Computed values

According to Boltzmann equation in PET-MAD, on a structure that the potential relaxed and DFT didn't, NaSnP in P6_3mc (temperature: 300) has a relative coherence contribution to the lattice thermal conductivity at 300 K (BTE, machine-learned potential) of 1.27 %, a relative weight of the four-phonon channel in the scattering of phonons that carry heat, from MLIP-based Boltzmann transport at 300 K of 17.5 %, a phonon mean free path at 50% cumulative lattice thermal conductivity at 300 K (BTE, machine-learning potential) of 29.1 nm, a lattice thermal conductivity along the a axis at 300 K from the Boltzmann transport equation with a machine learning interatomic potential of 6.75 W m-1 K-1, a b-axis lattice thermal conductivity at 300 K (machine-learned interatomic potential, phonon BTE) of 6.75 W m-1 K-1 and a κph ∥ c (300 K, BTE, ML potential) of 2.17 W m-1 K-1.
At the Boltzmann equation in PET-MAD, on a structure that the potential relaxed and DFT didn't level, LuCu2ScO4 in R-3m (temperature: 300) shows a relative coherence contribution to the lattice thermal conductivity at 300 K (BTE, machine-learned potential) of 1.29 %, a relative weight of the four-phonon channel in the scattering of phonons that carry heat, from MLIP-based Boltzmann transport at 300 K of 9.8 %, a phonon mean free path at 50% cumulative lattice thermal conductivity at 300 K (BTE, machine-learning potential) of 99.3 nm, a lattice thermal conductivity along the a axis at 300 K from the Boltzmann transport equation with a machine learning interatomic potential of 13.35 W m-1 K-1, a b-axis lattice thermal conductivity at 300 K (machine-learned interatomic potential, phonon BTE) of 13.35 W m-1 K-1 and a κph ∥ c (300 K, BTE, ML potential) of 12.88 W m-1 K-1.
According to Boltzmann equation in PET-MAD, on a structure that the potential relaxed and DFT didn't, BeAlSiO3N in P2_1/m (temperature: 300, grain: 20) has a relative coherence contribution to the lattice thermal conductivity at 300 K (BTE, machine-learned potential) of 0.00 %, a relative weight of the four-phonon channel in the scattering of phonons that carry heat, from MLIP-based Boltzmann transport at 300 K of 3.0 %, a phonon mean free path at 50% cumulative lattice thermal conductivity at 300 K (BTE, machine-learning potential) of 101.0 nm, a lattice thermal conductivity along the a axis at 300 K from the Boltzmann transport equation with a machine learning interatomic potential of 53.14 W m-1 K-1, a b-axis lattice thermal conductivity at 300 K (machine-learned interatomic potential, phonon BTE) of 123.44 W m-1 K-1 and a κph ∥ c (300 K, BTE, ML potential) of 57.04 W m-1 K-1.
According to Boltzmann equation in PET-MAD, on a structure that the potential relaxed and DFT didn't, CdAlSbTe in R3m (temperature: 300) has a relative coherence contribution to the lattice thermal conductivity at 300 K (BTE, machine-learned potential) of 0.62 %, a relative weight of the four-phonon channel in the scattering of phonons that carry heat, from MLIP-based Boltzmann transport at 300 K of 20.9 %, a phonon mean free path at 50% cumulative lattice thermal conductivity at 300 K (BTE, machine-learning potential) of 62.9 nm, a lattice thermal conductivity along the a axis at 300 K from the Boltzmann transport equation with a machine learning interatomic potential of 8.79 W m-1 K-1, a b-axis lattice thermal conductivity at 300 K (machine-learned interatomic potential, phonon BTE) of 8.79 W m-1 K-1 and a κph ∥ c (300 K, BTE, ML potential) of 6.59 W m-1 K-1.
At the Boltzmann equation in PET-MAD, on a structure that the potential relaxed and DFT didn't level, CsInSeBr2O3 in P-1 (temperature: 300) shows a relative coherence contribution to the lattice thermal conductivity at 300 K (BTE, machine-learned potential) of 31.54 %, a relative weight of the four-phonon channel in the scattering of phonons that carry heat, from MLIP-based Boltzmann transport at 300 K of 17.7 %, a phonon mean free path at 50% cumulative lattice thermal conductivity at 300 K (BTE, machine-learning potential) of 6.5 nm, a lattice thermal conductivity along the a axis at 300 K from the Boltzmann transport equation with a machine learning interatomic potential of 0.33 W m-1 K-1, a b-axis lattice thermal conductivity at 300 K (machine-learned interatomic potential, phonon BTE) of 0.66 W m-1 K-1 and a κph ∥ c (300 K, BTE, ML potential) of 0.33 W m-1 K-1.
According to Boltzmann equation in PET-MAD, on a structure that the potential relaxed and DFT didn't, CsSr10SnSb9 in Iba2 (temperature: 300) has a relative coherence contribution to the lattice thermal conductivity at 300 K (BTE, machine-learned potential) of 66.72 %, a relative weight of the four-phonon channel in the scattering of phonons that carry heat, from MLIP-based Boltzmann transport at 300 K of 14.9 %, a phonon mean free path at 50% cumulative lattice thermal conductivity at 300 K (BTE, machine-learning potential) of 7.0 nm, a lattice thermal conductivity along the a axis at 300 K from the Boltzmann transport equation with a machine learning interatomic potential of 0.32 W m-1 K-1, a b-axis lattice thermal conductivity at 300 K (machine-learned interatomic potential, phonon BTE) of 0.28 W m-1 K-1 and a κph ∥ c (300 K, BTE, ML potential) of 0.34 W m-1 K-1.
At the Boltzmann equation in PET-MAD, on a structure that the potential relaxed and DFT didn't level, HgIn2Te4 in Pmn2_1 (temperature: 300) shows a relative coherence contribution to the lattice thermal conductivity at 300 K (BTE, machine-learned potential) of 3.10 %, a relative weight of the four-phonon channel in the scattering of phonons that carry heat, from MLIP-based Boltzmann transport at 300 K of 13.6 %, a phonon mean free path at 50% cumulative lattice thermal conductivity at 300 K (BTE, machine-learning potential) of 70.2 nm, a lattice thermal conductivity along the a axis at 300 K from the Boltzmann transport equation with a machine learning interatomic potential of 1.89 W m-1 K-1, a b-axis lattice thermal conductivity at 300 K (machine-learned interatomic potential, phonon BTE) of 1.17 W m-1 K-1 and a κph ∥ c (300 K, BTE, ML potential) of 1.74 W m-1 K-1.
According to Boltzmann equation in PET-MAD, on a structure that the potential relaxed and DFT didn't, ZnSi2S in R3m (temperature: 300) has a relative coherence contribution to the lattice thermal conductivity at 300 K (BTE, machine-learned potential) of 0.40 %, a relative weight of the four-phonon channel in the scattering of phonons that carry heat, from MLIP-based Boltzmann transport at 300 K of 8.4 %, a phonon mean free path at 50% cumulative lattice thermal conductivity at 300 K (BTE, machine-learning potential) of 79.8 nm, a lattice thermal conductivity along the a axis at 300 K from the Boltzmann transport equation with a machine learning interatomic potential of 24.95 W m-1 K-1, a b-axis lattice thermal conductivity at 300 K (machine-learned interatomic potential, phonon BTE) of 24.95 W m-1 K-1 and a κph ∥ c (300 K, BTE, ML potential) of 19.41 W m-1 K-1.
At the Boltzmann equation in PET-MAD, on a structure that the potential relaxed and DFT didn't level, CuPd3O4 in Cmmm (temperature: 300) shows a relative coherence contribution to the lattice thermal conductivity at 300 K (BTE, machine-learned potential) of 0.00 %, a relative weight of the four-phonon channel in the scattering of phonons that carry heat, from MLIP-based Boltzmann transport at 300 K of 8.0 %, a phonon mean free path at 50% cumulative lattice thermal conductivity at 300 K (BTE, machine-learning potential) of 112.6 nm, a lattice thermal conductivity along the a axis at 300 K from the Boltzmann transport equation with a machine learning interatomic potential of 36.34 W m-1 K-1, a b-axis lattice thermal conductivity at 300 K (machine-learned interatomic potential, phonon BTE) of 54.47 W m-1 K-1 and a κph ∥ c (300 K, BTE, ML potential) of 45.24 W m-1 K-1.